Calculated properties

ZrMo2N3 (Immm)
functional: r²SCAN
cell volume V (Z = 2): 131.4 Å³

HfZr2 (P6/mmm)
functional: r2SCAN+D3(BJ)-ATM
cell volume V: 67.16 Å³
number of formula units Z: 1
volume per atom: 22.39 Å³

LiSr4BiTe3 (P4/nmm)
functional: r2SCAN+rVV10
cell volume V: 621.9 Å³
number of formula units Z: 2

rock-salt CsF (Fm-3m)
functional: r2SCAN+rVV10
cell volume V: 211.1 Å³
number of formula units Z: 4

Mg3Mn2N4 (I4/mmm)
functional: r²SCAN
cell volume V (18 atoms): 189.9 Å³

La8Ge5Se (I-4)
functional: r²SCAN
cell volume V: 815.1 Å³
number of formula units Z: 2
volume per atom: 29.11 Å³

Zr2AuZn (Pmm2)
functional: PBEsol
cell volume V (4 atoms): 73.80 Å³

Y3ScMg12 (P4/mmm)
functional: r²SCAN
cell volume V (16 atoms): 395.7 Å³

InAcI (R-3m)
functional: r2SCAN+rVV10
cell volume V (hexagonal axes): 704.0 Å³
number of formula units Z: 6

Cu2MgGaS4 (I-42m)
functional: r²SCAN
cell volume V: 309.0 Å³
number of atoms in the cell: 16
volume per atom: 19.31 Å³

AuSiP (R3m)
functional: r²SCAN
cell volume V (hexagonal axes): 182.9 Å³
number of formula units Z: 3

BeCu2Cl4 (I-42m)
functional: PET-OMAD-S (machine-learned potential)
cell volume V (14 atoms): 271.6 Å³

zinc blende SiGe (F-43m)
functional: PET-OMAD-S (machine-learned potential)
cell volume V (8 atoms): 169.6 Å³

pyrite-type GeN2
functional: r²SCAN
cell volume V (12 atoms): 103.1 Å³

RuCoIr6 (P4/mmm)
functional: r²SCAN
cell volume V (8 atoms): 109.9 Å³

PtAg (I41/amd)
functional: EAM (force field)
cell volume V (8 atoms): 121.7 Å³

Mn2WSi (Fm-3m)
functional: r²SCAN
cell volume V (16 atoms): 190.1 Å³

K2Li2SeTe (P4mm)
functional: PBEsol
cell volume V: 158.4 Å³
number of formula units Z: 1

CaY3Si (Pm-3m)
functional: PBE
cell volume V (Z = 1): 171.4 Å³
volume per atom: 34.27 Å³

Zr7Te (Fm-3m)
functional: r²SCAN
cell volume V (32 atoms): 723.8 Å³

HgCd4STe4 (I-4)
functional: PET-OMat-S+D3(BJ) (machine-learned potential)
cell volume V: 652.7 Å³
number of formula units Z: 2

Sc3HfN4 (Cmmm)
functional: PBEsol
cell volume V (Z = 2): 178.8 Å³

Zr2TiO6 (P-3m1)
functional: rigid-ion Morse (force field)
cell volume V (9 atoms): 96.20 Å³

SnSi3CGe3 (R3m)
functional: PBEsol
cell volume V (hexagonal axes, Z = 3): 476.1 Å³